DFT results

Q: What does GGA-PBEsol give for MnIn$_{15}$Te$_8$S$_{16}$ [Cm] (remark: the magnetic order is undecided)?
A: The magnetic moment per formula unit is 4.0 μB.

Q: What does r²SCAN+D4 give for lithium cadmium chloride (LiCd$_2$Cl$_5$) [P3m1]?
A: The net magnetic moment is 0.00 μB per formula unit.

Task: estimate the r²SCAN+D4 result for P$_4$O$_6$ (phosphorus trioxide) [Cmcm].
Answer: total spin moment per formula unit 0.00 μB

Task: estimate the r²SCAN result for the Sc-Cu-Al compound Sc$_6$CuAl$_3$ [P2$_1$/m] (remark: the magnetic order is undecided).
Answer: total magnetic moment per formula unit 1.10 μ_B

Q: What does r²SCAN+rVV10 give for lanthanum copper zinc arsenide (LaCuZnAs$_2$) [Cm]?
A: The net moment is 0.00 μB/formula unit.

Task: estimate the r²SCAN+U+rVV10 result for niobium vanadium chloride (NbVCl$_6$) [P$\bar{3}$1m] (remark: the magnetic order is undecided).
Answer: total spin moment per formula unit 2.0 μB

Task: estimate the r²SCAN+U result for mercury manganese zirconium fluoride (HgMnZrF$_6$) [F$\bar{4}$3m].
Answer: magnetic moment per formula unit 0.00 μB

Q: What does GGA-PBE give for vanadium iron boride (V$_2$FeB$_7$) [R$\bar{3}$m]?
A: The magnetic moment is 0.00 μB per formula unit.

Task: estimate the r²SCAN+rVV10 result for CdIn$_2$Sn$_2$Se$_2$S$_6$ [Imm2].
Answer: total spin moment 0.00 μB/formula unit

Q: What does r²SCAN+rVV10 give for cesium scandium chloride (CsScCl$_3$) [P6$_3$/mmc]?
A: The magnetic moment is 0.19 μB/formula unit.

Q: What does r²SCAN+rVV10 give for CoCl (cobalt monochloride) [Fm$\bar{3}$m]?
A: The net magnetic moment is 0.00 μB per formula unit.

Task: estimate the r²SCAN+rVV10 result for GeBPO$_5$ [P1].
Answer: total spin moment 0.00 μB per formula unit